DFT results

GaAlIn2S6 (space group P1) / PBEsol+D3(BJ) / mean electron mass 0.23 electron masses
arsenic monoselenide (AsSe) (space group P2_1/c) / r2SCAN+D3(BJ) / mean electron mass 0.61 electron masses
CrTlCsO4 (space group P2_1/m) / r2SCAN / mean electron mass 5.60 electron masses
K2PbSnBr6 (space group R3) / r2SCAN+rVV10 / mean electron mass 0.81 electron masses
AgRaTeF (space group P4/nmm) / r2SCAN+rVV10 / mean electron mass 0.24 electron masses
C4H10Cl2N10Zn (space group C2/c), +3.6% (001) biaxial strain / HSE06+D3 (remark: doubtful) / mean electron mass 5.87 electron masses
TlOBr (space group Pmmn) / r2SCAN+rVV10 / mean electron mass 0.21 electron masses
Co7K4O16 (space group P2_1) / HSE06 (remark: doubtful: the cell isn't fully relaxed) / mean electron mass 7.77 electron masses